Calculated properties

SrSnV2O8 [C2/c], Si_V defect by r2SCAN with HSE06 band edges -> donor ionization energy (1+/0) 4.49 eV, acceptor ionization energy (0/1-) 1.68 eV, (0/1-) acceptor level below the conduction band 3.18 eV
LaIrSbO [P4/nmm], (100) surface, 8.4 Å film by vdW-DF-C09 -> density of electronic states g(E) within roughly 0.2 eV on either side of the Fermi level 0.240 states/eV per atom